First-principles data

r2SCAN+rVV10 with HSE06 band edges predicts that Co on Sc's site in CuScSb2S5 (Cmc21) has a zero-phonon line for electron capture in charge state +1 of 1.30 eV, a lattice reorganization energy λ (e⁻ capture, initial q = +1) of 0.18 eV, a mean phonon energy of the q → q − 1 electron-capture transition with q = +1 of 25 meV, a lower bound on the HR factor for electron capture at charge +1 of 7.1, a classical barrier for nonradiative electron capture in the +1 charge state of 1.80 eV and a luminescence band maximum for radiative capture of an electron by the defect with charge +1 of 1.12 eV.
r2SCAN with HSE06 band edges predicts that a substitutional Fe impurity at the Ti site in tetragonal BaO3Ti (at the chemical potential limit most favorable to the defect) (remark: further charges may be stable; By its imaginary polar vibration the perfect crystal would distort at 0 K, and these numbers are for the undistorted form) has a formation energy in the +1 charge state with the Fermi level at the valence band maximum of -0.44 eV, a formation energy in the -1 charge state with the Fermi level at the valence band maximum of 1.82 eV and a formation energy in the -2 charge state with the Fermi level at the valence band maximum of 4.58 eV.
DFT-r2SCAN gives monoclinic Ag5La4Pt2 (P2/m) a B0 of 64 GPa.
r2SCAN+rVV10 predicts that amorphous B80C20 at 1.972 g/cm³ (remark: a learned potential made the glass) has a Young's modulus E of 239.579 GPa, an average coordination number of 4.997, an average bond length of 1.744 Å, a formation energy per atom (E_form) of 0.348 eV atom⁻¹ and a pressure of -6.971 GPa.
DFT-r2SCAN gives tetragonal Co2Fe5Ni (P4/mmm) a shear elastic modulus of 104 GPa and an elastic modulus of 265 GPa.
DFT-r2SCAN predicts that orthorhombic NiV2 (Fmmm) has a nearest-neighbour bond length d(V–Ni) of 2.49 Å.
r2SCAN+rVV10 with HSE06 band edges predicts that PrBr3(10-10) covered by PbI2(0001) [4H polytype] (remark: 4f levels left out) has a valence-band offset (film minus the substrate) of 1.08 eV and a conduction-band offset (film minus the substrate) of -1.03 eV.
r2SCAN+rVV10 gives AgCl(100)/Ge(100) a minimum atom–atom distance between film and substrate of 2.52 Å and an interface dipole potential step ΔV of 0.818 eV.
r2SCAN+rVV10 with HSE06 band edges gives K3OI(110) covered by cubic ZnS(110), fit 2 a valence-band offset (film minus the substrate) of 0.0964 eV and a conduction-band offset (film minus the substrate) of 1.15 eV.
HSE06+SOC gives orthorhombic B4WY (Pbam) an intrinsic c-axis thermopower at 300 K of 336 μV/K, an intrinsic c-axis thermopower at 600 K of 169 μV/K and an intrinsic c-axis thermopower at 900 K of 94 μV/K.
r2SCAN+rVV10 gives I41/amd BaCu2O2(001) on Fm-3m GeTe(100) a work of separation per unit area of 1.07 J/m^2, a minimum atom–atom distance between film and substrate of 1.91 Å and an interface dipole potential step ΔV of -1.47 eV.
HSE06+SOC gives monoclinic As2Nb (C2/m) a number density of carriers of each sign without doping at 300 K of 2.9e+19 cm⁻³, a number density of carriers of each sign without doping at 600 K of 7e+19 cm⁻³ and a number density of carriers of each sign without doping at 900 K of 1.3e+20 cm⁻³.
r2SCAN+rVV10 with HSE06 band edges gives Pbcn V2C(111) on C2/m HgCdO2(11-1) (remark: this method failed a lab check: a barrier's change between two metals on one substrate) a barrier height ΦBn of -0.185 eV and a barrier height ΦBp of 2.04 eV.
r2SCAN+U gives monoclinic Ag2F8Ni3 (C2/m) (300 K) a frequency at 50% cumulative lattice thermal conductivity of 40 cm^-1 and a frequency at 90% cumulative lattice thermal conductivity of 166 cm^-1.
DFT-r2SCAN gives tetragonal La5Ni2Si (I4/mcm) a N(EF) of 0.73 per eV per atom.
DFT-HSE06 gives a Mg self-interstitial in tetragonal BaMgO2 (P4/nmm) (remark: further charges may be stable) a (2+/+) charge transition level above the VBM of 4.12 eV, a (2+/+) charge transition level below the CBM of 0.07 eV, a (+/0) charge transition level above the VBM of 4.17 eV and a (+/0) charge transition level below the CBM of 0.02 eV.
r2SCAN+U predicts that orthorhombic K2Mo2NiO8 (Cmce) has a B0 of 42 GPa.
r2SCAN+U predicts that rhombohedral Cl6PuRa (R-3) has a formation energy from the elements of -2.33 eV atom⁻¹.
r2SCAN+rVV10 with HSE06 band edges gives a substitutional Li impurity at the Hg site in cubic ordered Hg0.25Cd0.75Se (P-43m) (at the chemical potential limit most favorable to the defect) a formation energy in the +1 charge state with the Fermi level at the valence band maximum of 1.27 eV, a formation energy in the 0 charge state with the Fermi level at the valence band maximum of 0.89 eV and a formation energy in the -1 charge state with the Fermi level at the valence band maximum of 0.94 eV.
DFT-r2SCAN gives Ca3Pt7B2 (R-3m) an average QTAIM atomic volume of Ca of 12.9 Å^3, an average QTAIM atomic volume of Pt of 20.9 Å^3 and an average QTAIM atomic volume of B of 6.3 Å^3.
DFT-HSE06 gives B occupying the Si site at the SiO2/Si(001) boundary, rough model (1.69×10¹⁴/cm²) (remark: a nearly equal site gives another shift; an idealized interface; this method failed its lab check) a dopant segregation energy (interface minus Si bulk) of 0.02 eV.
r2SCAN+SOC predicts that holes in tetragonal O4SnSr2 (P4_2/ncm) (remark: The holes are so heavy that they may hop rather than move in bands, which the calculation assumes) has a (S²σ/τ)_max at T = 300 K of 11 ×10¹⁰ W/(m K² s) and a (S²σ/τ)_max at T = 600 K of 13 ×10¹⁰ W/(m K² s).
DFT-r2SCAN predicts that primitive tetragonal B4LuRh4 has a 5d orbital population per Lu atom (occupied states) of 1.9, an occupied Lu 5d band center relative to the Fermi level of -3.82 eV, a 4f orbital population per Lu atom (occupied states) of 14, an occupied Lu 4f band center relative to the Fermi level of -5.11 eV, a 4d orbital population per Rh atom (occupied states) of 8.1 and an occupied Rh 4d band center relative to the Fermi level of -3.66 eV.
r2SCAN+rVV10 predicts that monoclinic Ba2GeSe4 (P2_1/m) (300 K) has a median mean free path (MFP) of heat-conducting phonons of 13 nm, a median group velocity of heat-carrying phonons of 1.7 km s⁻¹ and a median relaxation time of heat-carrying phonons of 6.9 ps.
r2SCAN+U predicts that KFeInF6 (C2/c) has a me* of 0.65 m_e.
DFT-r2SCAN predicts that monoclinic Pd3Zn7 (C2/m) has a formation energy from the elements of -0.40 eV atom⁻¹.
HSE06+SOC predicts that electrons in the conduction band of tetragonal BiInPd2Zr2 (I-42d) has a thermopower at 900 K for a doping level of 1e+18 cm⁻³ of -172 μV/K, a thermopower at 900 K for a doping level of 1e+19 cm⁻³ of -316 μV/K, a thermopower at 900 K for a doping level of 1e+20 cm⁻³ of -278 μV/K and a thermopower at 900 K for a doping level of 1e+21 cm⁻³ of -110 μV/K.
AM05 gives orthorhombic BaIn2 (Imma) a calculated energy gap of 0.00 eV.
DFT-r2SCAN gives rhombohedral ordered Sr0.75Ca0.25Pd2 (R3m) a λ_dip (reflectance) of 740 nm and a reflectivity at the bottom of the spectral dip of 57 %.
r2SCAN+rVV10 gives orthorhombic Ga2Te5 (Cmc2_1) (600 K) a median group velocity of heat-carrying phonons along the direction of highest thermal conductivity of 1.2 km s⁻¹ and a τ_median of heat carriers along the axis of largest κ of 7.3 ps.
MACE-MPA-0 (machine-learned potential) predicts that orthorhombic Ga4La3 (Immm) has a softest optical mode frequency at q = 0 (negative if unstable) of 49.10 cm^-1.
DFT-r2SCAN predicts that the Cu 2p level in rhombohedral CuN2Nb (R-3m) (reference: copper, in space group 225) has a binding energy relative to the valence band maximum of 932.30 eV, a core-level binding energy shift of -0.40 eV, an initial-state component of the XPS chemical shift of -0.86 eV and a final-state contribution to the CLS of 0.45 eV.